Cd2TeSe [I-42d], N_Se center
functional: r2SCAN+rVV10 with HSE06 band edges
charge-state transition level (-/0) referenced to the VBM: 0.05 eV
charge-state transition level (-/0) under the CBM: 1.42 eV

non-crystalline Ti33.33O66.67, C_i center, site-averaged
functional: r2SCAN
remark: the same calculation in HSE06 failed its lab check; a learned potential made the glass
charge-state transition level (3+/4+) referenced to the VBM: 2.75 eV
charge-state transition level (2+/3+) referenced to the VBM: 2.09 eV

non-crystalline Zr33.33O66.67, Au_i center, site-averaged
functional: HSE06
remark: this method failed its lab check; a learned potential made the glass
charge-state transition level (2+/3+) referenced to the VBM: 1.81 eV
charge-state transition level (2+/3+) under the CBM: 3.39 eV
charge-state transition level (+/2+) referenced to the VBM: 1.25 eV
charge-state transition level (+/2+) under the CBM: 3.95 eV
charge-state transition level (0/+) referenced to the VBM: 3.95 eV
charge-state transition level (0/+) under the CBM: 1.26 eV

Lu2Ti4O11 [C2/c], Nb_Ti center, Wyck. 8f, x/a = 0.03, y/b = 0.48, z/c = 0.4
functional: DD-RSH-CAM
charge-state transition level (0/+) referenced to the VBM: 4.67 eV
charge-state transition level (0/+) under the CBM: 1.34 eV
charge-state transition level (-/0) referenced to the VBM: 5.56 eV
charge-state transition level (-/0) under the CBM: 0.45 eV